Computed values

When Ca3Au in P21/m is calculated with r2SCAN, the states at the Fermi level is 0.85 per eV per atom.